{"compound": "monoclinic WTaNaO6", "space_group": "#15", "method": "HSE06 hybrid DFT", "formation enthalpy [eV/atom]": -2.46}